## Ge$_{2}$TiCl$_{7}$F (Cm)
r2SCAN+rVV10 results
avg. 1NN shell distance (Ti site): 1.786 Å